First-principles data

crystal	space group	case	method	remark	result
Sr3Mg2Ag4	C2/m	-	r²SCAN	-	luminous transmittance T_lum for a 10 nm thin film 42 %; width of the hyperbolic frequency range 0.00 eV; average imaginary part of the interband relative permittivity (800–2500 nm) 32
CaRhBi	Pnma	(100) surface plane, film thickness 10.9 Å	HSEsol	doubtful: this k-mesh is coarse for a metal	work function φ 4.06 eV
Mg3Ti2Al18	Fd-3m	(100) surface plane, terminated by 2 Al over MgAl4	r²SCAN	-	work function φ 4.00 eV
GaAs/In0.3125Ga0.6875As0.5P0.5 heterojunction on GaAs(001)	-	-	HSE06 + spin-orbit coupling	-	conduction band offset ΔE_c (positive if lower in GaAs) -0.003 eV; valence band offset ΔE_v (positive if lower in In0.3125Ga0.6875As0.5P0.5) 0.158 eV; computed band gap E_g of GaAs 1.304 eV; computed band gap E_g of In0.3125Ga0.6875As0.5P0.5 1.459 eV
NiF3	R-3	-	r2SCAN+U	-	net magnetic moment μ 0.25 Bohr magnetons per atom
ScNbCr4	F-43m	-	r²SCAN	-	net magnetic moment μ 0.00 Bohr magnetons per atom
ZrRhSi	Pnma	(001) surface plane, terminated by Zr over Si	r²SCAN	-	surface energy 2.49 J/m^2
La4PtTeSe2	P2/m	-	r2SCAN+rVV10	-	reflectance at 450 nm 23 %; reflectance at 550 nm 16 %; reflectance at 633 nm 25 %; reflectance at 650 nm 29 %
non-crystalline (TiO2)0.503(Nb2O5)0.17(SiO2)0.327	-	-	r2SCAN+rVV10	a learned potential made the glass	density 3.63 g/cc
ZrFeCo	Imma	-	r²SCAN	-	CIE 1976 lightness 81; CIE a* -2; b* coordinate in CIELAB colour space 3; metric chroma C*_ab 3
ordered Cd0.2Zn0.8O	Cmc21	-	r²SCAN	-	elastic shear modulus 35 GPa; Young's modulus 98 GPa
Rb4HCl2F	P2/m	-	r2SCAN+rVV10	-	Rb 4p electron count per atom (filled states) 6.0; centre of gravity of the occupied Rb 4p states with respect to the top of the valence band -10.08 eV; H 1s electron count per atom (filled states) 1.6; centre of gravity of the occupied H 1s states with respect to the top of the valence band -0.15 eV; Cl 3p electron count per atom (filled states) 5.8; centre of gravity of the occupied Cl 3p states with respect to the top of the valence band -2.22 eV